{"compound": "Cr2S", "space_group": "Fm-3m", "method": "DFT-r2SCAN", "total magnetic moment per atom [μB per atom]": 0.0}
{"compound": "AgLi3Ge", "space_group": "R3m", "method": "r2SCAN+rVV10", "calculated density [g/cm^3]": 4.40, "cohesive energy [eV per atom]": 2.71, "Fermi-level density of states [per eV per atom]": 0.22}
{"compound": "magnesium orthogermanate", "space_group": "Fd-3m", "system": "biaxially strained by +2.25% in the (001) plane", "method": "PET-MAD-S 1.6 (machine-learned potential)", "ΔE vs. the undeformed cell [meV/atom]": 9.253, "half-trace of the in-plane stress tensor (compression negative) [GPa]": 6.333}
{"compound": "Cu2Ga2Se3S", "space_group": "I4/mmm", "method": "SevenNet-0 (machine-learned potential)", "elastic-constant Debye temperature TD [K]": 313.9}
{"compound": "SnSi3", "space_group": "Fmm2", "system": "biaxially strained by +1% in the (001) plane", "method": "DFT (LDA)", "ΔE vs. the undeformed cell [meV/atom]": 1.866, "half-trace of the in-plane stress tensor (compression negative) [GPa]": 1.216}
{"compound": "BiNb3O9", "space_group": "P3c1", "method": "a learned potential, which relaxed it where DFT didn't", "average atomic volume at the MLIP-relaxed geometry [Å³/atom]": 13.73, "formation energy of the structure optimised solely with a machine-learnt potential [eV per atom]": -2.492, "energy above hull after MLIP-only relaxation [meV/atom]": 79}
{"compound": "Pt3Ir3Ca2B4", "space_group": "P6/mmm", "method": "DFT-r2SCAN", "bulk modulus [GPa]": 221}
{"compound": "InNi4Yb", "space_group": "F-43m", "method": "DFT-r2SCAN", "bulk modulus [GPa]": 143}
{"compound": "Ta2MoB6", "space_group": "R-3m", "method": "PET-OMAD-S (machine-learned potential)", "remark": "doubtful: the cell and its end members may not have kept one structure", "mixing enthalpy with respect to P6/mmm TaB2 and P6/mmm MoB2 [meV/atom]": 3.008}
{"compound": "VCuK2S4", "space_group": "Fddd", "method": "DFT-PBE", "calculated density [g/cm^3]": 2.58, "energy above the lowest-energy combination of other phases [meV/atom]": 15, "cohesive energy [eV per atom]": 3.89}
{"compound": "FeBeF4", "space_group": "Cmcm", "method": "PBEsol+U+V (U and V by linear response)", "largest magnetic moment on any atom calculated with PBEsol+U+V [μ_B]": 3.38}
{"compound": "RhLiGeO4", "space_group": "Imma", "method": "DFT-HSE06", "theoretical minimum direct energy gap [eV]": 3.81}